glassy AlYSiON (25.5 at.% Al, 11 at.% Y, 5.9 at.% Si, 39.1 at.% O and 18.4 at.% N)
functional: r2SCAN+rVV10
remark: a learned potential made the glass
vibrational entropy at 300 K: 1.80 k_B per atom
E_ZPE: 86.1 meV/atom

TaVRh6 [P4/mmm]
functional: DFT-r2SCAN
energy above hull (E_hull): 15 meV/atom
cohesive energy Ec: 6.18 eV atom⁻¹
total DOS at the Fermi energy: 0.47 per eV per atom
bare linear specific-heat coefficient γb: 8.88 mJ/(mol K²)
mass density: 12.64 g/cm^3
heat of formation with spin-orbit effects included: -0.521 eV atom⁻¹

Co₃V₂ [I4/mmm]
functional: PBEsol+DMFT
Sommerfeld coefficient γ: 36.065 mJ/(mol K²)

Cr₅MnNb₆ [Immm]
functional: DFT-r2SCAN
energy above hull (E_hull): 147 meV/atom
cohesive energy Ec: 4.80 eV atom⁻¹
total DOS at the Fermi energy: 0.82 per eV per atom
bare linear specific-heat coefficient γb: 23.2 mJ/(mol K²)
mass density: 8.15 g/cm^3

Co₄TaZn₃ [I4/mmm]
functional: DFT-r2SCAN
energy above hull (E_hull): 67 meV/atom
cohesive energy Ec: 3.98 eV atom⁻¹
total DOS at the Fermi energy: 0.37 per eV per atom
bare linear specific-heat coefficient γb: 6.88 mJ/(mol K²)
mass density: 10.29 g/cm^3
heat of formation with spin-orbit effects included: -0.072 eV atom⁻¹

Co₂Nb₂Ni [Immm]
functional: DFT-r2SCAN
energy above hull (E_hull): 134 meV/atom
cohesive energy Ec: 5.42 eV atom⁻¹
total DOS at the Fermi energy: 0.73 per eV per atom
bare linear specific-heat coefficient γb: 8.60 mJ/(mol K²)
mass density: 8.84 g/cm^3

AgAs₂In₃Se₂ [P4̄m2]
functional: r2SCAN+rVV10, harmonic, at constant volume
harmonic phonon specific heat Cph at 298 K using the r2SCAN functional: 191.2 J/(mol K)

fcc Pd
functional: PBEsol+DMFT
Sommerfeld coefficient γ: 6.929 mJ/(mol K²)
experiment: Sommerfeld coefficient 9.42 mJ/(mol K²) (low-temperature calorimetry)

CaMnO₆RuSr [P2₁]
functional: r2SCAN+U
energy above hull (E_hull): 19 meV/atom
total DOS at the Fermi energy: 0.09 per eV per atom
bare linear specific-heat coefficient γb: 2.2 mJ/(mol K²)
mass density: 5.44 g/cm^3

FeCoTe4 [P2/m], sheet, 2 layers
functional: PBEsol+DMFT
Sommerfeld coefficient γ: 45.606 mJ/(mol K²)

Au₂Mg₂Sn₂Sr [R3̄m]
functional: DFT-r2SCAN
energy above hull (E_hull): 46 meV/atom
cohesive energy Ec: 3.22 eV atom⁻¹
total DOS at the Fermi energy: 0.23 per eV per atom
bare linear specific-heat coefficient γb: 3.78 mJ/(mol K²)
mass density: 7.62 g/cm^3
heat of formation with spin-orbit effects included: -0.572 eV atom⁻¹

MgCo2 [Fd-3m]
functional: PBEsol+DMFT
Sommerfeld coefficient γ: 60.84 mJ/(mol K²)

P₂RhRuY [I4̄m2]
functional: DFT-r2SCAN
energy above hull (E_hull): 42 meV/atom
cohesive energy Ec: 5.68 eV atom⁻¹
total DOS at the Fermi energy: 0.36 per eV per atom
bare linear specific-heat coefficient γb: 4.30 mJ/(mol K²)
mass density: 7.65 g/cm^3

Ga₄Sc₂Zr [Immm]
functional: DFT-r2SCAN
energy above hull (E_hull): 44 meV/atom
cohesive energy Ec: 4.22 eV atom⁻¹
total DOS at the Fermi energy: 0.51 per eV per atom
bare linear specific-heat coefficient γb: 8.40 mJ/(mol K²)
mass density: 5.77 g/cm^3

Ba2Au5Ge2 [P4/mmm]
functional: DFT-r2SCAN
energy above hull (E_hull): 105 meV/atom
cohesive energy Ec: 3.72 eV atom⁻¹
total DOS at the Fermi energy: 0.34 per eV per atom
bare linear specific-heat coefficient γb: 7.29 mJ/(mol K²)
mass density: 9.47 g/cm^3
heat of formation with spin-orbit effects included: -0.494 eV atom⁻¹

CrVW₂ [P4/mmm]
functional: DFT-r2SCAN
energy above hull (E_hull): 86 meV/atom
cohesive energy Ec: 6.01 eV atom⁻¹
total DOS at the Fermi energy: 0.39 per eV per atom
bare linear specific-heat coefficient γb: 3.64 mJ/(mol K²)
mass density: 13.94 g/cm^3
heat of formation with spin-orbit effects included: 0.023 eV atom⁻¹

Y3CoZn [C2/m]
functional: DFT-r2SCAN
energy above hull (E_hull): 89 meV/atom
cohesive energy Ec: 3.83 eV atom⁻¹
total DOS at the Fermi energy: 0.90 per eV per atom
bare linear specific-heat coefficient γb: 10.65 mJ/(mol K²)
mass density: 5.37 g/cm^3

Fe₆GaGe [P4/mmm]
functional: DFT-r2SCAN
lattice vibrational entropy at 50 K: 10.4 J/(mol K)
lattice vibrational entropy at 100 K: 55.2 J/(mol K)
lattice vibrational entropy at 200 K: 151.2 J/(mol K)
lattice vibrational entropy at 298 K: 220.8 J/(mol K)
lattice vibrational entropy at 600 K: 354.4 J/(mol K)
lattice vibrational entropy at 1000 K: 455.2 J/(mol K)

Y2ZnS4 [Fd-3m]
functional: DFT-r2SCAN
CV at 50 K: 39.2 J/(mol K)
CV at 100 K: 96.6 J/(mol K)
CV at 200 K: 146.3 J/(mol K)
CV at 298 K: 161.0 J/(mol K)
CV at 600 K: 170.8 J/(mol K)
CV at 1000 K: 173.6 J/(mol K)

BaPdSb₂ [Cmcm]
functional: r2SCAN+rVV10
energy above hull (E_hull): 0.0 meV/atom
cohesive energy Ec: 3.98 eV atom⁻¹
total DOS at the Fermi energy: 0.29 per eV per atom
bare linear specific-heat coefficient γb: 2.76 mJ/(mol K²)
mass density: 7.23 g/cm^3
heat of formation with spin-orbit effects included: -0.914 eV atom⁻¹

IrPS [P213]
functional: DFT-r2SCAN
lattice vibrational entropy at 50 K: 2.7 J/(mol K)
lattice vibrational entropy at 100 K: 12.6 J/(mol K)
lattice vibrational entropy at 200 K: 38.1 J/(mol K)
lattice vibrational entropy at 298 K: 60.6 J/(mol K)
lattice vibrational entropy at 600 K: 107.4 J/(mol K)
lattice vibrational entropy at 1000 K: 144.6 J/(mol K)

Zr3PtS [Cmcm]
functional: DFT-r2SCAN
energy above hull (E_hull): 0.0 meV/atom
cohesive energy Ec: 6.38 eV atom⁻¹
total DOS at the Fermi energy: 0.73 per eV per atom
bare linear specific-heat coefficient γb: 8.55 mJ/(mol K²)
mass density: 8.40 g/cm^3
heat of formation with spin-orbit effects included: -1.242 eV atom⁻¹

ordered InAs₀.₅Sb₀.₅ [Pmm2]
functional: DFT-PBEsol
lowest ω_opt(Γ) (< 0 if imaginary): 32.49 cm⁻¹
coefficient of linear expansion at 300 K averaged over the three principal axes: 4.537 ×10⁻⁶ K⁻¹
Grüneisen γ(300 K): 0.514
heat capacity Cp at 300 K: 48.12 J/(mol K)
entropy at 298.15 K: 84.76 J/(mol K)

BaPd₅ [P6/mmm]
functional: DFT-r2SCAN
lattice vibrational entropy at 50 K: 39.0 J/(mol K)
lattice vibrational entropy at 100 K: 103.8 J/(mol K)
lattice vibrational entropy at 200 K: 193.8 J/(mol K)
lattice vibrational entropy at 298 K: 250.8 J/(mol K)
lattice vibrational entropy at 600 K: 353.4 J/(mol K)
lattice vibrational entropy at 1000 K: 429.6 J/(mol K)